DFT results

[r2SCAN+rVV10] C₁₇H₁₃IN₂O₂Pd (space group P1̄, triclinic): EFG Vzz (I) = 49.8 ×10²¹ V/m², quadrupole asymmetry parameter for iodine = 0.12, magnitude of e²qQ/h at the I site = 829 MHz, highest zero-field quadrupole resonance frequency of the I nuclei = 248 MHz
[DFT-r2SCAN] Zr₆O₁₁ (space group Pmm2, orthorhombic): Fröhlich coupling constant α for holes = 3.64, hole polaron stabilization energy = 222 meV, average longitudinal optical (LO) phonon energy = 57 meV
[vdW-DF-cx] Cr₃V (space group Fm3̄m, cubic) (remark: doubtful: it includes the strain energy of another functional's geometry): ΔHf = -0.07 eV/atom
[DFT-HSE06] antimony sulfochloride (space group Pnma, orthorhombic): calculated band gap = 2.32 eV
[r2SCAN+U] Co₃SnP₄O₁₆ (space group Pm, monoclinic): electron DOS effective mass = 11 m0, conduction band effective density of states Nc at 300 K = 9.5e+20 cm^-3, energy offset of the next same-spin conduction band = 0.00 eV, hole effective mass mh* = 8.5 m0, density of states effective mass of holes = 5.0 m0, effective density of states at the valence band edge at 300 K = 2.8e+20 cm^-3
[r2SCAN+rVV10 with HSE06 band edges] Fm-3m SrS(100) on P42/mmc PtS(001), fit 2: Ev(SrS) - Ev(PtS) = 0.243 eV, Ec(SrS) - Ec(PtS) = 2.09 eV
[DFT-r2SCAN] Ga₃Pt₂Mg₂ (space group C2/m, monoclinic) (remark: metallic, and in good metals electrons carry most of the heat): Pugh's ductility index (B/G) = 2.16, longitudinal speed of sound = 4.41 km s⁻¹, S-wave velocity VS = 2.36 km s⁻¹, average speed of sound = 2.63 km s⁻¹, T_Debye = 305 K, κph,min = 0.77 W/(m K)
[HSE06 with spin–orbit coupling] Sr₄As₂O (space group I4/mmm, tetragonal), CB electrons: thermoelectric power at 300 K and a carrier density of 1e+18 cm⁻³ = -353 μV K⁻¹, thermoelectric power at 300 K and a carrier density of 1e+19 cm⁻³ = -168 μV K⁻¹, thermoelectric power at 300 K and a carrier density of 1e+20 cm⁻³ = -49 μV K⁻¹
[PET-MAD-S 1.6+D3(BJ) (machine-learned potential)] RbCaH2F (space group P4/mmm): min. optical phonon freq. at Γ (imag. as negative) = 77.38 cm⁻¹
[DFT-r2SCAN] SnAg₆Mg₅ (space group Cmmm, orthorhombic): bare plasma frequency ωpl = 6.14 eV, root mean square (RMS) electron velocity on the Fermi surface = 11.1 ×10⁵ m/s, figure of merit ρ0λ = 15.0 ×10⁻¹⁶ Ω m², ħω_p,min = 5.53 eV, largest principal plasma frequency = 6.81 eV, best-axis ρλ = 12.1 ×10⁻¹⁶ Ω m²
[DFT-HSE06] alpha-CF4 (space group C2/c): calculated minimum direct band gap = 11.76 eV
[DFT-r2SCAN] AgPd₂Mo (space group P4/mmm, tetragonal): hyperbolic window width = 0.00 eV, average interband contribution to Im(ε) in the 800–2500 nm range = 44
[DFT-r2SCAN] CuEr₂Ge₄O₁₂ (space group P1̄, triclinic) (remark: 4f levels left out): calculated band gap = 1.94 eV
[DFT-r2SCAN] Cr₄MoSr₅O₁₅ (space group P1, triclinic): max. atomic spin moment ms = 2.660 Bohr magnetons
[r2SCAN+U] Mo₂FeKO₈ (space group P3̄m1, trigonal): electron DOS effective mass = 7.2 m0, conduction band effective density of states Nc at 300 K = 4.9e+20 cm^-3, energy offset of the next same-spin conduction band = 0.09 eV, hole effective mass mh* = 5.7 m0, density of states effective mass of holes = 9.9 m0, effective density of states at the valence band edge at 300 K = 7.8e+20 cm^-3
[DFT-r2SCAN] PuBaRbO₄ (space group I4mm, tetragonal): calculated band gap = 0.86 eV
[r2SCAN+rVV10] PaCe₂Rb₃Te₆ (space group C2/m, monoclinic): nearest-neighbour Pa–Te distance = 3.16 Å, nearest-neighbour Ce–Te distance = 3.23 Å, nearest-neighbour Rb–Te distance = 3.62 Å
[DFT-HSE06] InGaAs2 (space group P-4m2), S migration by the interstitial mechanism, ordered zinc-blende, charge 0: migration barrier in the (0 0 1) plane = 0.90 eV
[DFT-HSE06] ZrPd2In (space group P4/mmm): mean density of states in a window of roughly ±0.2 eV centred on EF = 0.423 states/eV per atom, mean carrier speed at the Fermi energy = 4.587 10⁵ m/s, VRH shear modulus G = 36.90 GPa, E_VRH = 100.4 GPa, second-order elastic constant C11 = 167.1 GPa, second-order elastic constant C12 = 117.5 GPa
[r2SCAN with HSE06 band edges] In in contact with ZrO₂ (remark: a learned potential made the glass; doubtful): p-type Schottky barrier height = 3.903 eV
[r2SCAN+rVV10] P4/mbm RbAlF4(001) on F-43m BeS(110): ideal work of separation = 0.15 J/m², shortest nearest-neighbour distance across the interface = 3.42 Å, potential step due to the interface dipole = -0.51 eV
[DFT-r2SCAN] Al₃VZr₂ (space group R3̄m, rhombohedral), neutral antisite Zr on the vanadium sublattice, 24-atom cell, from the pure elements: defect formation energy = 0.50 eV
[r2SCAN+U] KMnGa₂(PO₄)₃·2H₂O (space group C2/c, monoclinic): depth of the opposite-spin VBM below the overall VBM = 1.44 eV, energy separation between the spin-up and spin-down conduction band minima = 0.11 eV
[DFT-r2SCAN] CoSc₃C₄ (space group Immm, orthorhombic): largest local moment = 0.59 Bohr magnetons, volume magnetization μ0M = 0.00 T, Fermi-level spin polarization magnitude = 0.00 %, ferromagnetic stabilization energy relative to the lowest competing magnetic order = -6 meV per magnetic atom
[r2SCAN+rVV10 with HSE06 band edges] Mg2HgZnSe4 (space group I-42m), Li on Hg's site, in the growth that favours it most (remark: further charges may be stable): formation energy at the VBM for charge state +1 = 1.42 eV, formation energy at the VBM for charge state 0 = 1.00 eV, formation energy at the VBM for charge state -1 = 1.41 eV
[DFT-PBEsol] Ni₂Co₃IrRu₂ (space group Pmmm, orthorhombic), -0.75% biaxial strain in the (001) plane: mean density of states in a window of roughly ±0.2 eV centred on EF = 1.236 states/eV per atom, spin polarization near EF = -11.12 %, max. atomic spin moment ms = 1.513 Bohr magnetons, E_strained − E_unstrained = 1.779 meV/atom, half-trace of the in-plane stress tensor (compression negative) = -3.074 GPa
[DFT-PBEsol] PdCoB₂ (space group P2₁/c, monoclinic), +1% uniaxial strain along [010]: cell volume per atom = 8.9 Å³/atom
[optB88-vdW] Zr₃Ge₄ (space group Cmcm, orthorhombic): mean density of states in a window of roughly ±0.4 eV centred on EF = 0.430 states/eV per atom
[DFT-r2SCAN] SnAgMgSc (space group Pmmm, orthorhombic): number of electrons in occupied 3d states per Sc atom = 2.0, centroid of the occupied Sc 3d PDOS (EF = 0) = -1.59 eV, number of electrons in occupied 4d states per Ag atom = 9.8, centroid of the occupied Ag 4d PDOS (EF = 0) = -5.07 eV, number of electrons in occupied 5s states per Sn atom = 1.6, centroid of the occupied Sn 5s PDOS (EF = 0) = -7.56 eV
[MS-B86bl] Sc₂AsPO₆ (space group R3m, rhombohedral): calculated band gap = 3.86 eV
[r2SCAN shifted to the HSE06 gap] Cs3TlV2O8 (space group P-3m1): ordinary refractive index at 589 nm = 1.95, real part of the refractive index for E ∥ c at 589 nm = 1.96
[PET-OMat-S (machine-learned potential)] Sn₂Au (space group R3̄m, rhombohedral), +1.5% shear strain between [11-20] and [0001] (remark: doubtful: this method may have relaxed the cell to another structure than the given one; without LO-TO splitting): ω_max(Γ) = 96 cm⁻¹